{"compound": "PdCa9", "space_group": "P-3m1, #164", "method": "DFT (r2SCAN)", "ΔR between polarizations at 633 nm [points]": 2, "⟨ε2^inter⟩ (λ = 800–2500 nm)": 31.7, "⟨σ_abs⟩/V over the 700–1350 nm band for a small sphere in H₂O [μm² per μm³]": 7.3, "⟨σ_abs⟩/V over the 400–700 nm band for a small sphere in H₂O [μm² per μm³]": 64.6}
{"compound": "RbK3Si8", "space_group": "P6/mmm", "method": "DFT (r2SCAN)", "ΔR between polarizations at 633 nm [points]": 10, "color coordinate difference a* − b*": 26}
{"compound": "In4Ge4O13F", "space_group": "F-43m, #216", "method": "DFT (r2SCAN)", "ΔR between polarizations at 633 nm [points]": 0, "⟨ε2^inter⟩ (λ = 800–2500 nm)": 0.6, "⟨σ_abs⟩/V over the 700–1350 nm band for a small sphere in H₂O [μm² per μm³]": 11.7, "⟨σ_abs⟩/V over the 400–700 nm band for a small sphere in H₂O [μm² per μm³]": 2.0}